Simulation summary

Calculations on InSb3F18 [No. 165] with DFT-r2SCAN yield a unit cell volume (44 atoms) of 623.0 Å³.
With DFT-r2SCAN, we obtain for SrPd3Bi2 [C2/m] a unit cell volume (36 atoms) of 837.7 Å³.
Calculations on ZrTiAs2 [R-3m] with OFR2 yield a unit cell volume (hexagonal axes) of 222.1 Å³ and a number of formula units Z of 3.
Calculations on NaClF6 [No. 12] with r2SCAN+rVV10 yield a unit cell volume of 201.6 Å³ and a number of atoms in the cell of 16.
Calculations on Pb4SSe3 [No. 65] with r2SCAN+rVV10 yield a unit cell volume of 453.2 Å³ and a number of formula units Z of 2.
Calculations on TaWS2Se2 [P3m1] with PBE+D3(BJ) yield a unit cell volume of 116.1 Å³ and a number of formula units Z of 1.
Calculations on CdSnO2 [No. 25] with SevenNet-l3i5+D3(BJ) (machine-learned potential) yield a unit cell volume (Z = 4) of 252.2 Å³.
Calculations on In5AlAsP3Sb2 [No. 6] with DFT-PBEsol yield a unit cell volume of 334.9 Å³ and a number of atoms in the cell of 12.
With DFT-PBEsol, we obtain for Ga2InN2Sb [No. 8] a unit cell volume of 203.8 Å³ and a number of formula units Z of 2.
Calculations on LaFeO3 [No. 74] with DFT-PBEsol (remark: doubtful) yield a unit cell volume of 222.6 Å³, a number of atoms in the cell of 20 and a volume per atom of 11.13 Å³.
With HSE06+D3, we obtain for Bi2Se2S [No. 62] a unit cell volume (20 atoms) of 508.0 Å³ and a volume per atom of 25.40 Å³.
Calculations on TiMnSi [No. 62] with DFT-r2SCAN yield a unit cell volume (12 atoms) of 169.8 Å³ and a volume per atom of 14.15 Å³.
Calculations on AuInI4 [I-4] with DFT-HSE06 yield a unit cell volume of 538.6 Å³ and a number of atoms in the cell of 12.
Calculations on Li3RhH4 [No. 63] with DFT-r2SCAN yield a unit cell volume of 292.8 Å³, a number of formula units Z of 4 and a volume per atom of 9.150 Å³.
Calculations on BP [No. 187] with GFN1-xTB (tight binding) yield a unit cell volume (Z = 2) of 63.60 Å³.
Calculations on WPdNi4 [No. 216] with DFT-r2SCAN yield a unit cell volume (Z = 4) of 282.3 Å³.
Calculations on B2 MnZn [No. 221] with SevenNet-0 (machine-learned potential) yield a unit cell volume of 27.27 Å³ and a number of atoms in the cell of 2.
With DFT-r2SCAN, we obtain for Heusler Rh2CuSn [Fm-3m] a unit cell volume (16 atoms) of 233.0 Å³.
Calculations on Li2ZrTeO6 [No. 146] with DFT-HSE06 yield a unit cell volume (hexagonal axes, 30 atoms) of 319.5 Å³ and a volume per atom of 10.65 Å³.
Calculations on KAsF6 [R-3] with DFT-PBEsol yield a unit cell volume (hexagonal axes, 24 atoms) of 396.0 Å³.
Calculations on CaPb2Se3 [Immm] with DFT-r2SCAN yield a unit cell volume of 342.8 Å³, a number of atoms in the cell of 12 and a volume per atom of 28.56 Å³.
With DFT-PBEsol, we obtain for Sc2SiS [R-3m] a unit cell volume (hexagonal axes, 12 atoms) of 220.7 Å³.
Calculations on Nb3Cu2 [No. 139] with vdW-DF-cx yield a unit cell volume (Z = 2) of 153.7 Å³ and a volume per atom of 15.37 Å³.
Calculations on YIr2GeP [I4mm] with PET-OMat-S (machine-learned potential) yield a unit cell volume (10 atoms) of 168.7 Å³.